Computed values

When Ni3Zn2Ge (space group Cmmm) is calculated with r2SCAN meta-GGA, the Ni 3d projected DOS at the Fermi level (states/eV per Ni atom) is 0.60, the Zn 3d projected DOS at the Fermi level (states/eV per Zn atom) is 0.011, the Ge 4s projected DOS at the Fermi level (states/eV per Ge atom) is 0.077 and the Ge 4p projected DOS at the Fermi level (states/eV per Ge atom) is 0.33.